Q: What does r2SCAN and r2SCAN+rVV10 give for TbCsSiS4 (P2_12_12_1)?
A: The electronic dielectric constant is 4.33, the ε_ion is 4.56, the refractive index n is 2.08, the refractive index anisotropy (Δn) is 0.209, the R (below E_g) is 0.123 and the electronic polarisability is 23.2 Å³ per formula unit.

Task: estimate the HSE06 result for V2OF7 (Cm).
Answer: electronic dielectric constant 2.27, refractive index n 1.51, refractive index anisotropy (Δn) 0.103, R (below E_g) 0.041 and electronic polarisability 10.0 Å³ per formula unit

Task: estimate the r2SCAN+U and HSE06 result for Ni9O10 (P-1).
Answer: electronic dielectric constant 5.87, ε_ion 6.20, refractive index n 2.42, refractive index anisotropy (Δn) 0.184, R (below E_g) 0.173 and electronic polarisability 26.4 Å³ per formula unit

Q: What does r2SCAN give for Ru2Ge3 (ruthenium germanide) (Pbcn)?
A: The electronic dielectric constant is 23.1, the ε_ion is 51.0, the refractive index n is 4.80, the refractive index anisotropy (Δn) is 0.259, the R (below E_g) is 0.429 and the electronic polarisability is 15.9 Å³ per formula unit.

Task: estimate the r2SCAN result for ScVO4 (scandium vanadium oxide) (Cmcm).
Answer: electronic dielectric constant 4.12, ε_ion 9.26, refractive index n 2.03, refractive index anisotropy (Δn) 0.073, R (below E_g) 0.116 and electronic polarisability 9.51 Å³ per formula unit

Task: estimate the r2SCAN result for ZnScGaTiO6 (P-1).
Answer: electronic dielectric constant 4.36, min ω_opt(Γ) 96 cm-1 and highest phonon frequency at Γ with the non-analytical term correction 804 cm-1

Task: estimate the r2SCAN result for Sr2AgGaF8 (C2/m).
Answer: electronic dielectric constant 2.27, ε_ion 5.63, refractive index n 1.51, refractive index anisotropy (Δn) 0.037, R (below E_g) 0.041 and electronic polarisability 13.1 Å³ per formula unit

Task: estimate the r2SCAN result for BaSr2In2O6 (I4mm) (remark: has imaginary modes).
Answer: electronic dielectric constant 4.03, refractive index n 2.01, refractive index anisotropy (Δn) 0.069, R (below E_g) 0.112, electronic polarisability 21.3 Å³ per formula unit and highest polar longitudinal optical phonon frequency 660 cm-1

Task: estimate the r2SCAN result for Al2Si2O7 (C2/c).
Answer: electronic dielectric constant 2.71, ε_ion 3.66, refractive index n 1.65, refractive index anisotropy (Δn) 0.014, R (below E_g) 0.060 and electronic polarisability 10.0 Å³ per formula unit
Experiment gives Al2Si2O7 (high-pressure phase) a refractive index of 1.757 (at 589 nm, mean index, synthesised above about 100 kbar, possible OH content).

Q: What does r2SCAN+U and HSE06 give for AgVP2O7 (P21/c)?
A: The electronic dielectric constant is 3.15, the ε_ion is 5.60, the refractive index n is 1.78, the refractive index anisotropy (Δn) is 0.025, the R (below E_g) is 0.078 and the electronic polarisability is 13.2 Å³ per formula unit.

Task: estimate the HSE06 result for CoIn2SnO6 (cobalt indium tin oxide) (R3).
Answer: electronic dielectric constant 4.16, refractive index n 2.04, refractive index anisotropy (Δn) 0.056, R (below E_g) 0.117 and electronic polarisability 14.8 Å³ per formula unit

Q: What does r2SCAN give for ZnAl2GeN4 (I-42m)?
A: The electronic dielectric constant is 4.86, the ε_ion is 3.97, the refractive index n is 2.20, the refractive index anisotropy (Δn) is 0.003, the R (below E_g) is 0.141 and the electronic polarisability is 11.7 Å³ per formula unit.

Task: estimate the r2SCAN+rVV10 and HSE06 result for Gd2Cl3 (gadolinium chloride) (C2/m).
Answer: electronic dielectric constant 6.43, ε_ion 3.28, refractive index n 2.54, refractive index anisotropy (Δn) 0.628, R (below E_g) 0.189 and electronic polarisability 20.4 Å³ per formula unit

Task: estimate the r2SCAN+U and HSE06 result for CrMgP2O7 (C2).
Answer: electronic dielectric constant 2.81, ε_ion 8.88, refractive index n 1.68, refractive index anisotropy (Δn) 0.015, R (below E_g) 0.064 and electronic polarisability 10.9 Å³ per formula unit

Task: estimate the HSE06 result for BiSeCl (Pnma).
Answer: electronic dielectric constant 7.77, refractive index n 2.79, refractive index anisotropy (Δn) 0.476, R (below E_g) 0.223 and electronic polarisability 13.2 Å³ per formula unit

Task: estimate the HSE06 result for Sb2Te2O7 (C2/m).
Answer: electronic dielectric constant 4.55, refractive index n 2.13, refractive index anisotropy (Δn) 0.363, R (below E_g) 0.131 and electronic polarisability 22.6 Å³ per formula unit